Q: What does r2SCAN+U give for the (001) surface of MgV4O10 (P-1) (ending in O over V)?
A: The local moment on the vanadium atoms nearest the surface is 0.02 μB.

Task: estimate the GAM result for a substitutional Pt impurity at the Nb site (PtNb) in rhombohedral LiNbO3 (R3c) (1 in 8).
Answer: total spin magnetic moment of the cell 1 μB and maximum local spin moment 0.309 μB

Q: What does r2SCAN+rVV10 give for the K-Sr-Bi compound KSrBi (Pnma)?
A: The formation energy is -0.88 eV per atom.

Task: estimate the r2SCAN+rVV10 result for the barium strontium antimonide Ba2Sr3Sb4 (P2_1/c).
Answer: formation energy -1.29 eV per atom

Task: estimate the PBEsol+DMFT result for a neutral Co-on-Ca antisite in CaLaCo4 (F-43m) (24-atom cell).
Answer: maximum PM-phase persistent d-shell moment 1.716 μB and largest instantaneous d-shell magnetic moment 1.894 μB

Q: What does r2SCAN+rVV10 give for AgBi2GeTe4 (P2/m)?
A: The real part of the relative permittivity at 633 nm is -14 and the imaginary part of the dielectric function at 633 nm is 46.

Task: estimate the DFT-r2SCAN result for ordered Hf1.5Zr0.5Si (Fmm2) (remark: metallic, and in good metals electrons carry most of the heat).
Answer: bulk modulus divided by modulus of rigidity 1.36, longitudinal sound velocity 5.32 km s⁻¹, v_t 3.24 km s⁻¹, mean sound speed 3.58 km s⁻¹, Debye temperature (Θ_D) 401 K and κ_L,min 0.93 W/mK

Q: What does r2SCAN+rVV10 give for tetragonal MoSi2(001)/scheelite-type ZrGeO4(001) (remark: this method failed a lab check: work of separation)?
A: The work of separation (WoS) is 1.87 J m-2.

Q: What does r2SCAN+rVV10 give for the copper chromium selenide Cu2CrSe4 (I-42m) (remark: without LO-TO splitting)?
A: The ω_max(Γ) is 374 cm-1.

Q: What does r2SCAN+rVV10 with HSE06 band edges give for a monoclinic Ni3Sn4(001)/zinc-blende AlSb(100) Schottky contact (remark: this method failed a lab check: a barrier's change between two metals on one substrate)?
A: The Schottky barrier to the conduction band is 1.15 eV and the Schottky barrier to the valence band is 0.405 eV.

Q: What does DFT-r2SCAN give for Ag9Ge2NO11 (P1)?
A: The pressure derivative of the band gap is 11.5 meV/GPa, the theoretical band gap volume deformation potential is -0.71 eV, the theoretical derivative of the smallest direct gap with respect to ln V is -0.51 eV and the bulk modulus is 61.5 GPa.

Task: estimate the DFT-r2SCAN result for the Ni-Pd-Zn-Ga compound NiPd4ZnGa2 (P4/mmm).
Answer: per-atom electron population of the occupied Ni(3d) states 8.9, Ni 3d-band center vs. E_F (occupied states) -1.13 eV, per-atom electron population of the occupied Pd(4d) states 9.4, Pd 4d-band center vs. E_F (occupied states) -3.61 eV, per-atom electron population of the occupied Zn(3d) states 10 and Zn 3d-band center vs. E_F (occupied states) -7.78 eV